First-principles data

Calculations on a substitutional lithium impurity at the strontium site in GaSr2GeN (space group No. 11) (Wyck. 2e, frac. coords [0.2, 0.25, 0.97]) with DD-RSH-CAM yield an acceptor level (1−/0) above Ev of 0.00 eV and an acceptor level (1−/0) below Ec of 0.51 eV.

With PBEsol, we obtain for Ru6AgCo (space group No. 10) (with the lattice vectors of CoAgCu6) an electronic DOS in a window of about ±0.2 eV centered on the Fermi energy of 0.949 states/eV per atom, a spin polarization P close to the Fermi level of -13.90 % and a maximum spin magnetic moment on a single atom of 0.932 μ_B.

Calculations on a substitutional lanthanum impurity at the tin site in amorphous ZnSnO3 (mean over sites, Fermi level at the valence band's top, against double hcp La and grey Sn) with r2SCAN (remark: the same calculation in HSE06 failed its lab check; a learned potential made the glass) yield a ΔEf (charge state 0) of -2.94 eV and a ΔEf (charge state -1) of -2.76 eV.

Calculations on a substitutional fluorine impurity at the oxygen site in brookite TiO2 (crystallographic site 8c, frac. coords. [0.18, 0.51, 0.35]) with DD-RSH-CAM (remark: further charges may be stable) yield a donor level (0/1+) above Ev of 3.93 eV.